First-principles data

FeVO4 (ferric vanadate) [Cmcm] by r2SCAN+U → energy of formation -2.1 eV/atom; vs experiment: FeVO4 (P-1): formation enthalpy -277.72 kcal/mol (298 K)
InB4As5 [Imm2] by PBEsol → energy of formation 0.1 eV/atom
Pb0.875V0.125O [P4/nmm], random substitutional alloy by r2SCAN+rVV10 → energy of formation -1.3 eV/atom
SrCaH2Cl2 [P4mm] by r2SCAN → energy of formation -1.8 eV/atom